1. cubic Cd3BeS4 (P-43m, #215): DFT (r2SCAN) highest ν_NQR(S) 1.68 MHz